MgFe2Pd9 (P4/mmm, no. 123) was studied in r2SCAN, where its energy above hull equals 6 meV/atom, its cohesive energy equals 4.25 eV/atom, its states at Fermi level equals 0.69 per eV per atom, its unenhanced Sommerfeld coefficient equals 19.4 mJ/(mol K²) and its density equals 10.34 g/cm³.
Within r2SCAN, Ca2Ir2ZnGa3 (Cm, no. 8) is found to have an energy above hull of 39 meV/atom, a cohesive energy of 4.15 eV/atom, a states at Fermi level of 0.48 per eV per atom, an unenhanced Sommerfeld coefficient of 8.96 mJ/(mol K²), a density of 7.96 g/cm³ and a formation energy with spin-orbit coupling of -0.586 eV/atom.
Within r²SCAN+rVV10, YAg2SnCl8 (P2/m) is found to have an energy above hull of 68 meV/atom, a cohesive energy of 3.52 eV/atom, a states at Fermi level of 0.27 per eV per atom, an unenhanced Sommerfeld coefficient of 7.6 mJ/(mol K²), a density of 3.77 g/cm³ and a formation energy with spin-orbit coupling of -1.463 eV/atom.
Ni8Si2As (C2/m, no. 12) was studied in r2SCAN, where its energy above hull equals 49 meV/atom, its cohesive energy equals 4.83 eV/atom, its states at Fermi level equals 0.58 per eV per atom, its unenhanced Sommerfeld coefficient equals 15.0 mJ/(mol K²) and its density equals 8.16 g/cm³.
Within r2SCAN, Fe2Ru3Ir7 (Fmmm, no. 69) is found to have an energy above hull of 44 meV/atom, a cohesive energy of 6.56 eV/atom, a states at Fermi level of 0.83 per eV per atom, an unenhanced Sommerfeld coefficient of 23.5 mJ/(mol K²), a density of 17.72 g/cm³ and a formation energy with spin-orbit coupling of -0.060 eV/atom.
Y4As2PTe (P2/m, no. 10) was studied in r²SCAN+rVV10, where its energy above hull equals 39 meV/atom, its cohesive energy equals 5.50 eV/atom, its states at Fermi level equals 0.21 per eV per atom, its unenhanced Sommerfeld coefficient equals 4.00 mJ/(mol K²), its density equals 5.50 g/cm³ and its formation energy with spin-orbit coupling equals -1.802 eV/atom.
Pd7ZnSb2As2 (I4/mmm, no. 139) was studied in r2SCAN, where its energy above hull equals 99 meV/atom, its cohesive energy equals 3.77 eV/atom, its states at Fermi level equals 0.36 per eV per atom, its unenhanced Sommerfeld coefficient equals 10.3 mJ/(mol K²), its density equals 8.86 g/cm³ and its formation energy with spin-orbit coupling equals -0.345 eV/atom.
Y2MgPt4Ga3 (P-4m2, no. 115) was studied in r2SCAN, where its energy above hull equals 47 meV/atom, its cohesive energy equals 5.15 eV/atom, its states at Fermi level equals 0.40 per eV per atom, its unenhanced Sommerfeld coefficient equals 9.3 mJ/(mol K²), its density equals 10.67 g/cm³ and its formation energy with spin-orbit coupling equals -1.016 eV/atom.